With r2SCANh, we obtain for Bi₄STe₄Se [Cm] (remark: doubtful: it includes the strain energy of another functional's geometry) an E_mix (ref. Bi₄STe₅ and Bi₄SSe₅, both Cm) of -5.323 meV per atom.